First-principles data

crystal & symmetry & method & remark & result \\
\hline
Fe7Mn & Pmmm & r2SCAN meta-GGA & - & total spin moment per formula unit 22.21 μB \\
MnRhIr & Pnma & r2SCAN meta-GGA & - & total spin moment 0.00 μB/formula unit \\
Ir4Co & I4/m & GGA-PBEsol & other calculations of this phase find no net moment & magnetic moment 1.42 μB/formula unit \\
NbRu2 & No. 71 & GGA-PBE & - & net moment 0.00 μB/formula unit \\
osmium diboride & No. 62 & HSE06 hybrid DFT & - & magnetic moment 0.00 μB per formula unit \\
Hf4O15Pb5Th & No. 161 & r2SCAN meta-GGA & - & magnetic moment 0.00 μB/formula unit \\
NO2SmTi & No. 26 & r²SCANh & 4f moments left out & magnetic moment per formula unit 0.00 μB \\
C14 HfFe2 & P63/mmc & GGA-PBE & - & total magnetic moment 3.05 μB/formula unit \\